DFT results

## Zr3CN (space group R-3, rhombohedral)
DFT (PBEsol) results
bulk resistivity at room temperature: 81.7 μΩ cm

## ScZr3N4 (scandium zirconium nitride) (space group Pm-3m, cubic)
r2SCAN meta-GGA results
bulk resistivity at room temperature: 12.7 μΩ cm

## Zr8C3O2 (space group C2/m, monoclinic)
r2SCAN meta-GGA results
bulk resistivity at room temperature: 90.2 μΩ cm

## Ti2AlN (space group P63/mmc)
r2SCAN meta-GGA results
bulk resistivity at room temperature: 18.0 μΩ cm
experimental value: resistivity 34.3 μΩ cm (300 K, residual resistivity ratio 2.8)

## Ni3Cu intermetallic (space group R-3m, rhombohedral)
DFT (PBEsol) results
bulk resistivity at room temperature: 2.3 μΩ cm

## Rb2Rh3Te6 (rubidium rhodium telluride) (space group C2/m, monoclinic)
r2SCAN meta-GGA results
bulk resistivity at room temperature: 292.7 μΩ cm

## ScTiIr2 (space group Cmmm)
DFT (PBEsol) results
bulk resistivity at room temperature: 21.0 μΩ cm

## TiZrInGa intermetallic (space group P4mm, tetragonal)
DFT (PBEsol) results
bulk resistivity at room temperature: 20.7 μΩ cm

## Sc4GeSe3 (space group I4/mmm, tetragonal)
r2SCAN meta-GGA results
bulk resistivity at room temperature: 24.0 μΩ cm

## hcp cadmium metal, -1.5% uniaxial deformation along [11-20]
r2SCAN meta-GGA results
remark: doubtful: the k-mesh, or the interpolation on it, may be too coarse
bulk resistivity at room temperature: 13.1 μΩ cm
experimental value: unstrained Cd (P63/mmc): resistivity 7.3 μΩ cm (293 K, electrical conductivity)

## SrLaAgGe (strontium lanthanum silver germanide) (space group F-43m, cubic)
r2SCAN meta-GGA results
bulk resistivity at room temperature: 27.8 μΩ cm

## ZrCu4Zn (space group F-43m)
r2SCAN meta-GGA results
bulk resistivity at room temperature: 46.0 μΩ cm

## Y2BC2 (space group I4/mmm, tetragonal)
DFT (PBEsol) results
bulk resistivity at room temperature: 29.9 μΩ cm

## RuCu4 intermetallic (space group I4/mmm, tetragonal)
DFT (PBEsol) results
bulk resistivity at room temperature: 11.7 μΩ cm

## PtAu2In intermetallic (space group P4/mmm, tetragonal)
DFT (PBEsol) results
remark: doubtful
bulk resistivity at room temperature: 17.8 μΩ cm

## Rh3Al intermetallic (space group Pm-3m, cubic), same cell size and shape as Rh3Ga
r2SCAN meta-GGA results
bulk resistivity at room temperature: 19.8 μΩ cm